DFT results

Within r2SCAN meta-GGA, FrLa(CO₃)₂ (space group C2/c) is found to have an electron eff. mass (5° off the (100) normal) of 1.5 mₑ, an electron effective mass along the b axis of 3.7 mₑ and an effective electron mass at 5° to the c direction of 4.0 mₑ.
HfCoRhIn (space group F-43m) was studied in r2SCAN meta-GGA, where its volume-normalised absorption cross-section of a small spherical particle in water over 400–700 nm equals 12 μm²/μm³ and its volume-normalised absorption cross-section of a small spherical particle in water over 700–1350 nm equals 5.4 μm²/μm³.
Within r2SCAN meta-GGA, TiTaNiPd (space group P4mm) is found to have a C11 of 263 GPa, a C12 of 163 GPa, a C13 of 148 GPa, a C33 of 266 GPa, a C44 of 101 GPa and a C66 of 103 GPa.
Within r²SCAN+U, Li₂NpF₈ (space group I4/mmm) is found to have a minimum neptunium–fluorine bond distance d_min of 2.11 Å and a minimum lithium–fluorine bond distance d_min of 2.23 Å.
Within r2SCAN meta-GGA, Lu₃BiO₃ (space group C2/m) is found to have a √⟨u²⟩ per Cartesian component for Lu at 298 K of 0.080 Å, a √⟨u²⟩ per Cartesian component for Bi at 298 K of 0.084 Å and a √⟨u²⟩ per Cartesian component for O at 298 K of 0.094 Å.
Within r2SCAN meta-GGA, Ni₃Pd₅ (space group Im-3m) is found to have a crystal density of 10.89 g/cm3, an E_hull (compound itself excluded from the hull) of 64 meV atom⁻¹, an atomization energy per atom of 4.26 eV/atom and a DOS at EF of 1.18 per eV per atom.
BaCaRu₂Ge₂ (space group P4mm) was studied in r2SCAN meta-GGA, where its real relative permittivity (n² − k²) at 633 nm equals 6.1 and its imaginary relative permittivity (2nk) at 633 nm equals 14.
Within HSE06 with spin–orbit coupling, hole transport in Nb₂FePtSn₂ (space group I-42d) is found to have a thermoelectric power (TEP) at room temperature with doping of 1e+18 per cubic centimetre of 654 uV/K, a thermoelectric power (TEP) at room temperature with doping of 1e+19 per cubic centimetre of 456 uV/K, a thermoelectric power (TEP) at room temperature with doping of 1e+20 per cubic centimetre of 259 uV/K and a thermoelectric power (TEP) at room temperature with doping of 1e+21 per cubic centimetre of 85 uV/K.
CrFeIr (space group P-6m2) was studied in r2SCAN meta-GGA, where its imaginary part of the dielectric constant due to interband transitions at 0.5 eV equals 40, its imaginary part of the dielectric constant due to interband transitions at 0.75 eV equals 35, its imaginary part of the dielectric constant due to interband transitions at 1 eV equals 36, its imaginary part of the dielectric constant due to interband transitions at 1.25 eV equals 35, its imaginary part of the dielectric constant due to interband transitions at 1.5 eV equals 35 and its imaginary part of the dielectric constant due to interband transitions at 2 eV equals 35.
Cd2SnGeAs4 (space group I-4) was studied in r²SCAN+rVV10, where its C16 equals 0.2 GPa.
C incorporated on the O sublattice in α-PtO₂ (space group P6₃mc) (Wyckoff site 2b, x = 1/3, y = 2/3, z = 0.39, in equilibrium with the competing phases the host would decompose into) was studied in r²SCAN+rVV10 with HSE06 band edges (remark: further charges may be stable), where its formation energy with the Fermi level at midgap equals 5.83 eV.
BaMgBiF (space group P4/nmm) (-1% biaxial strain in the (001) plane) was studied in r2SCAN meta-GGA, where its atomic volume equals 27 Å3/atom.
K₃CdB₅O₁₀ (space group P2₁/c) was studied in r²SCAN0, where its enthalpy of formation equals -2.4 eV/atom.
Within r2SCAN meta-GGA, Zr₅CuSb₃ (space group P6₃/mcm) is found to have an average vibrational frequency of the zirconium atoms of 161 cm⁻¹, an average vibrational frequency of the copper atoms of 144 cm⁻¹ and an average vibrational frequency of the antimony atoms of 138 cm⁻¹.
Within r2SCAN meta-GGA, Sc₂Ir₅SiB₂ (space group P4/mbm) (remark: metallic, and in good metals electrons carry most of the heat) is found to have a ratio of bulk modulus to shear modulus of 1.96, a longitudinal speed of sound of 5.66 km s⁻¹, a shear wave velocity of 3.12 km s⁻¹, a mean acoustic wave velocity of 3.47 km s⁻¹, a T_Debye of 439 K and a κ_min of 1.2 W/(m·K).
Within r2SCAN meta-GGA, Pa₃Tc₂CoSn₃ (space group P-62m) is found to have a modulus of elasticity in shear of 49 GPa and an E of 133 GPa.
Within r2SCAN meta-GGA, NaRa₄B₃N₆ (space group Im-3m) is found to have an atomic volume of 19 Å3/atom.
Within r2SCAN meta-GGA, SrGaNbO5 (space group C2/c) is found to have a bulk modulus of 115 GPa.
CrO₃ (space group Pmc2₁) was studied in r²SCAN+rVV10, where its electron DOS effective mass equals 2.7 mₑ, its conduction band effective density of states Nc at room temperature equals 1.1e+20 cm⁻³, its energy distance from the lowest conduction band to the next equals 0.29 eV, its hole effective mass equals 4.3 mₑ, its density of states effective mass of holes equals 6.1 mₑ and its hole effective density of states (Nv) at room temperature equals 3.8e+20 cm⁻³.
Within GW (G₀W₀@r²SCAN), layered perovskite Sr₂Nb₂O₇ (space group Cmc2₁) is found to have a calculated minimum direct energy gap of 4.81 eV, a QP weight at the VBM of 0.75, a Z factor at the conduction band edge of 0.80, a calculated band gap including spin-orbit coupling of 4.58 eV and a calculated lowest direct energy gap with spin–orbit effects of 4.81 eV. In the lab, it shows a band gap of 3.9 eV (layered perovskite).
Within r²SCAN+rVV10, TlGaTe2 (space group I4/mcm) is found to have a bulk modulus of 29 GPa.
Cl incorporated on the S sublattice in Y₃BiS₆ (space group P2₁/m) was studied in the study of a defect in HSE06 (with r²SCAN's lattice and size correction), where its defect acceptor charge transition level (CTL) relative to EV from the HSE06 hybrid functional equals 2.15 eV, its HSE06-calculated depth ΔE of the deepest defect level from the closer of Ec and Ev equals 0.47 eV and its impurity donor depth below the bottom of the conduction band with the HSE06 hybrid functional equals 0.47 eV.
Within SCAN, AgAlSiSe₄ (space group I-4) is found to have an atomic volume of 25 Å3/atom.
Within r2SCAN meta-GGA, InAl₃Sb₂As₂ (space group Cm) is found to have a lowest q = 0 optical phonon frequency ν_opt (minus sign if imaginary) of 42.68 cm⁻¹.
Within r2SCAN meta-GGA, Zn3Ga2Cr12S24 (space group I-4m2) is found to have a vib. free energy (50 K) of 47 meV atom⁻¹, a vib. free energy (100 K) of 45 meV atom⁻¹, a vib. free energy (200 K) of 34 meV atom⁻¹, a vib. free energy (298 K) of 13 meV atom⁻¹, a vib. free energy (600 K) of -90 meV atom⁻¹ and a vib. free energy (1000 K) of -284 meV atom⁻¹.
Within r²SCAN+rVV10, a-Sn–Zn–W–O (18.3 at.% Sn, 11.3 at.% Zn, 5.6 at.% W and 64.8 at.% O) (remark: a learned potential made the glass) is found to have a mean Born effective charge of oxygen of -2.02 e, a mean Born effective charge of tin of 4.11 e, a mean Born effective charge of tungsten of 5.22 e and a mean Born effective charge of zinc of 2.28 e.
La₂Mg₄RuAg (space group Amm2) was studied in r2SCAN meta-GGA, where its superconducting energy gap equals 0.094 meV, its λL equals 77 nm, its SC coherence length (ξ) equals 520 nm, its γ (with electron-phonon mass enhancement) equals 21 mJ/(K² mol of formula units), its spin-summed Fermi-level DOS equals 0.75 per eV per atom and its ħω_p equals 3.1 eV.
BaYZn4 (space group Immm) was studied in r2SCAN meta-GGA, where its atomic volume equals 24 Å3/atom.
Within r2SCAN meta-GGA, Ti₃Ga₃Al₂ (space group Pmmm) is found to have a bulk modulus of 118 GPa.
superfluorous phase B (Mg₁₀Si₃O₁₄F₄) was studied in r2SCAN meta-GGA, where its net magnetic moment μ equals 0.0 μ_B/atom.
Cl on O's site in PbAs2O6 (space group P-31m) was studied in r²SCAN with HSE06 band edges (remark: further charges may be stable), where its zero-phonon energy for hole capture at a centre of charge -1 equals 2.45 eV, its E_rel (h⁺ capture at q = -1) equals 1.41 eV, its average phonon energy for hole capture in charge state -1 equals 50 meV, its lower bound on the HR factor for hole capture at charge -1 equals 28.2, its classical NMP hole-capture barrier (initial charge state -1) equals 0.19 eV and its emission maximum assuming radiative hole capture by a center of charge -1 equals 1.04 eV.
Within DFT-LDA, Cs₂RuO₂Cl₄ (space group I4/mmm) is found to have an atomic volume of 25 Å3/atom.